[rev-vdW-DF2] SrCuGaP2 (I-4m2): volume of the conventional unit cell (10 atoms) = 191.6 Å³
[GGA-PBEsol] Na2HfWO6 (R-3): volume of the conventional unit cell (hexagonal axes, Z = 3) = 359.8 Å³
[rev-vdW-DF2] InBrF (C2/m): volume of the conventional unit cell (12 atoms) = 307.6 Å³
[GGA-PBEsol] fcc Ir (Fm-3m): volume of the conventional unit cell = 56.31 Å³, number of atoms in the cell = 4
[r²SCAN] Ca2P6O17 (P21): volume of the conventional unit cell = 629.5 Å³, number of atoms in the cell = 50
[GGA-PBE] Ga3As2Sb (I-4m2): volume of the conventional unit cell (12 atoms) = 311.0 Å³
[r²SCAN] Y4STe5 (C2/m): volume of the conventional unit cell = 664.3 Å³, number of formula units Z = 2
[GGA-PBEsol] GeInSbSe4 (I-4m2): volume of the conventional unit cell = 345.9 Å³, number of formula units Z = 2
[GGA-PBEsol] WMoSi4 (C2/m): volume of the conventional unit cell = 160.0 Å³, number of atoms in the cell = 12, volume per atom = 13.33 Å³
[GGA-PBEsol] AuGa2 (Fm-3m): volume of the conventional unit cell = 230.3 Å³, number of formula units Z = 4
[HSE] HgZnSe2 (Ima2): volume of the conventional unit cell = 838.6 Å³, number of formula units Z = 8
[r2SCAN+rVV10] Cr2TiO8 (P-3m1): volume of the conventional unit cell (11 atoms) = 145.8 Å³